{"compound": "RbAc5Se8 (rubidium actinium selenide)", "space_group": "I-4, #82", "method": "r²SCAN+rVV10", "calculated smallest direct gap including spin–orbit coupling (SOC) [eV]": 2.25}
{"compound": "Tl2GaNp3O12 (thallium gallium neptunium oxide)", "space_group": "C2/m, #12", "method": "DFT-HSE06", "calculated spin-resolved band gap (one channel) [eV]": 2.95}